Calculated properties

Within r2SCAN+rVV10 with HSE06 band edges, Pt(111)/ZrSiO4(100) is found to have an n-type Schottky barrier height of 2.79 eV.
Within r2SCAN with HSE06 band edges, a NiGe/InGaP2(001) Schottky contact (remark: this method failed a lab check: a barrier's change between two contacts on one III–V crystal; this method failed a lab check: a barrier's change between two nitrides or other such compounds on Si or Ge) is found to have an n-type Schottky barrier height of 0.841 eV and a p-type Schottky barrier height of 0.892 eV.
a Ta2Si/Si(001) Schottky contact, with Ba segregated at the interface was studied in r2SCAN with HSE06 band edges (remark: this method failed its lab check), where its n-type Schottky barrier height equals 0.38 eV and its p-type Schottky barrier height equals 0.74 eV.
Within r2SCAN with HSE06 band edges, a Ta/BP(001) Schottky contact (remark: this method failed a lab check: a barrier's change between two contacts on one III–V crystal; this method failed a lab check: a barrier's change between two nitrides or other such compounds on Si or Ge) is found to have an n-type Schottky barrier height of 0.47 eV and a p-type Schottky barrier height of 1.48 eV.